Ag3Cu2Sr [P6/mmm] | DFT (r2SCAN) | principal EFG component Vzz at the Sr site: 5.07 ×10²¹ V/m² | ηQ(Sr): 0.00 | absolute value of the nuclear quadrupole coupling constant of strontium: 37.4 MHz | frequency of the uppermost Sr NQR line: 6.23 MHz | principal EFG component Vzz at the Cu site: -3.58 ×10²¹ V/m² | ηQ(Cu): 0.00
hexagonal gadolinium hydroxide | DFT (r2SCAN) | principal EFG component Vzz at the Gd site: -7.74 ×10²¹ V/m² | ηQ(Gd): 0.00 | absolute value of the nuclear quadrupole coupling constant of gadolinium: 238 MHz | frequency of the uppermost Gd NQR line: 119 MHz | principal EFG component Vzz at the O site: 12.8 ×10²¹ V/m² | ηQ(O): 0.05
Li6BrCl5 [C2/m] | DFT (r2SCAN) | principal EFG component Vzz at the Br site: -0.32 ×10²¹ V/m² | ηQ(Br): 0.33 | absolute value of the nuclear quadrupole coupling constant of bromine: 2.37 MHz | frequency of the uppermost Br NQR line: 1.21 MHz
LaZn3Sb3 [P63/mmc] | r2SCAN+rVV10 | principal EFG component Vzz at the La site: 4.12 ×10²¹ V/m² | ηQ(La): 0.00 | absolute value of the nuclear quadrupole coupling constant of lanthanum: 20.5 MHz | frequency of the uppermost La NQR line: 4.39 MHz
RhCu2BaF8 [C2/m] | r2SCAN+U | principal EFG component Vzz at the Ba site: -12.4 ×10²¹ V/m² | ηQ(Ba): 0.01 | absolute value of the nuclear quadrupole coupling constant of barium: 70.7 MHz | frequency of the uppermost Ba NQR line: 35.3 MHz | principal EFG component Vzz at the Cu site: 6.63 ×10²¹ V/m² | ηQ(Cu): 0.00
Pd3Zr2Mg [P-3m1] | DFT (r2SCAN) | principal EFG component Vzz at the Mg site: -0.18 ×10²¹ V/m² | ηQ(Mg): 0.00 | absolute value of the nuclear quadrupole coupling constant of magnesium: 0.871 MHz | frequency of the uppermost Mg NQR line: 0.261 MHz
FeBi2CaO6 [R3] | r2SCAN+U | principal EFG component Vzz at the Ca site: 1.95 ×10²¹ V/m² | ηQ(Ca): 0.08 | absolute value of the nuclear quadrupole coupling constant of calcium: 1.93 MHz | frequency of the uppermost Ca NQR line: 0.413 MHz | principal EFG component Vzz at the Fe site: 2.16 ×10²¹ V/m² | ηQ(Fe): 0.39
Ir2RhW [Ama2] | DFT (r2SCAN) | principal EFG component Vzz at the W site: -7.08 ×10²¹ V/m² | ηQ(W): 0.97 | principal EFG component Vzz at the Rh site: -1.45 ×10²¹ V/m² | ηQ(Rh): 0.89
La6Ag3Al [P21/m] | DFT (r2SCAN) | principal EFG component Vzz at the Al site: 0.55 ×10²¹ V/m² | ηQ(Al): 0.82 | absolute value of the nuclear quadrupole coupling constant of aluminum: 1.95 MHz | frequency of the uppermost Al NQR line: 0.532 MHz
GaFeDy3Se7 [P63] | DFT (r2SCAN) | principal EFG component Vzz at the Fe site: 15.6 ×10²¹ V/m² | ηQ(Fe): 0.10 | principal EFG component Vzz at the Ga site: 0.49 ×10²¹ V/m² | ηQ(Ga): 0.29 | absolute value of the nuclear quadrupole coupling constant of gallium: 2.01 MHz | frequency of the uppermost Ga NQR line: 1.02 MHz
Ba4PSe2Cl [P2/m] | r2SCAN+rVV10 | principal EFG component Vzz at the P site: 0.96 ×10²¹ V/m² | ηQ(P): 0.11 | principal EFG component Vzz at the Cl site: -1.43 ×10²¹ V/m² | ηQ(Cl): 0.42 | absolute value of the nuclear quadrupole coupling constant of chlorine: 2.83 MHz | frequency of the uppermost Cl NQR line: 1.46 MHz
SrLiRb2Br5 [Cmc21] | r2SCAN+rVV10 | principal EFG component Vzz at the Li site: 0.116 ×10²¹ V/m² | ηQ(Li): 0.36 | absolute value of the nuclear quadrupole coupling constant of lithium: 0.112 MHz | frequency of the uppermost Li NQR line: 0.057 MHz | principal EFG component Vzz at the Sr site: 2.90 ×10²¹ V/m² | ηQ(Sr): 0.91